First-principles data

At the r²SCAN level, Zr5CoRu4 (P4/mmm) shows a resistivity times mean free path along worst axis of 23.6 ×10⁻¹⁶ Ω m² and a spin polarisation of current of -1 %. According to r²SCAN+rVV10, CrCuFr2S4 (Fddd, #70) has a resistivity times mean free path along worst axis of 218 ×10⁻¹⁶ Ω m² and a spin polarisation of current of 100 %. At the r²SCAN level, BeHf (Cmcm, #63) shows a resistivity times mean free path along worst axis of 16.5 ×10⁻¹⁶ Ω m² and a spin polarisation of current of 18 %. At the r²SCAN level, Ag6Y2La (P6/mmm, #191) shows a resistivity times mean free path along worst axis of 16.7 ×10⁻¹⁶ Ω m². According to r²SCAN, Al9Pt2La (I41/amd, #141) has a resistivity times mean free path along worst axis of 40.9 ×10⁻¹⁶ Ω m². At the r²SCAN level, ordered Hf1.5Zr0.5Ag (P4mm, #99) shows a resistivity times mean free path along worst axis of 25.1 ×10⁻¹⁶ Ω m². At the r²SCAN level, Mg2Ag3In (Cmmm) shows a resistivity times mean free path along worst axis of 13.7 ×10⁻¹⁶ Ω m². At the r²SCAN level, AlFe8TaZr2 (R3m, #160) shows a resistivity times mean free path along worst axis of 20.4 ×10⁻¹⁶ Ω m² and a spin polarisation of current of 17 %. According to r²SCAN, Sn3PdHf5 (P63/mcm, #193) has a resistivity times mean free path along worst axis of 35.1 ×10⁻¹⁶ Ω m². According to r²SCAN, Zr2ZnGa (P21/m) has a resistivity times mean free path along worst axis of 21.3 ×10⁻¹⁶ Ω m². According to r²SCAN, C14 Laves phase Fe2Nb has a resistivity times mean free path along worst axis of 16.3 ×10⁻¹⁶ Ω m² and a spin polarisation of current of 10 %. According to r²SCAN+rVV10, Ba2NiGa (R3m) has a resistivity times mean free path along worst axis of 70.5 ×10⁻¹⁶ Ω m². At the r²SCAN level, AlIn4Mg3Ba2 (P-4m2, #115) shows a resistivity times mean free path along worst axis of 53.0 ×10⁻¹⁶ Ω m². According to r²SCAN, RuMnCr2 (Pmmm, #47) has a resistivity times mean free path along worst axis of 16.7 ×10⁻¹⁶ Ω m² and a spin polarisation of current of 45 %. At the r²SCAN level, YMgPt4Si2 (Amm2) shows a resistivity times mean free path along worst axis of 26.0 ×10⁻¹⁶ Ω m². At the r²SCAN level, TiPd6Tl (P4/mmm) shows a resistivity times mean free path along worst axis of 35.3 ×10⁻¹⁶ Ω m². According to r²SCAN, Pt8Ca3Ge (R3m, #160) has a resistivity times mean free path along worst axis of 16.9 ×10⁻¹⁶ Ω m². At the r²SCAN level, Au2Mg4Ba (P42/mnm, #136) shows a resistivity times mean free path along worst axis of 22.8 ×10⁻¹⁶ Ω m². According to r²SCAN, ZnPd2Ba (R-3m, #166) has a resistivity times mean free path along worst axis of 31.2 ×10⁻¹⁶ Ω m². At the r²SCAN level, Ag2TiZr2 (Cmmm, #65) shows a resistivity times mean free path along worst axis of 22.4 ×10⁻¹⁶ Ω m². At the r²SCAN level, BaPd2As2 (I4/mmm) shows a resistivity times mean free path along worst axis of 48.8 ×10⁻¹⁶ Ω m². At the r²SCAN level, YPdAuSi2 (I-4m2) shows a resistivity times mean free path along worst axis of 16.7 ×10⁻¹⁶ Ω m². At the r²SCAN level, Ti3NbAl2 (P-3m1) shows a resistivity times mean free path along worst axis of 16.7 ×10⁻¹⁶ Ω m² and a spin polarisation of current of -1 %. According to r²SCAN, Ba2Au4InSi3 (P-4m2) has a resistivity times mean free path along worst axis of 20.5 ×10⁻¹⁶ Ω m². According to r²SCAN, InAgMg (P-6m2, #187) has a resistivity times mean free path along worst axis of 14.2 ×10⁻¹⁶ Ω m². According to r²SCAN, RuTbGe (Pnma, #62) has a resistivity times mean free path along worst axis of 28.9 ×10⁻¹⁶ Ω m². At the r²SCAN level, Zn2Cu8Si (C2/m, #12) shows a resistivity times mean free path along worst axis of 10.3 ×10⁻¹⁶ Ω m². At the r²SCAN level, La2Rh2Zn (P4/mbm) shows a resistivity times mean free path along worst axis of 29.6 ×10⁻¹⁶ Ω m². According to r²SCAN, ZnAu2Ca3 (P4/mmm, #123) has a resistivity times mean free path along worst axis of 10.1 ×10⁻¹⁶ Ω m². At the r²SCAN level, Ga4Pd2Ca3 (C2/m, #12) shows a resistivity times mean free path along worst axis of 29.0 ×10⁻¹⁶ Ω m². At the r²SCAN level, Au2YSr2 (P4/mbm, #127) shows a resistivity times mean free path along worst axis of 29.3 ×10⁻¹⁶ Ω m². According to r²SCAN, AuScSi (Pnma, #62) has a resistivity times mean free path along worst axis of 114 ×10⁻¹⁶ Ω m².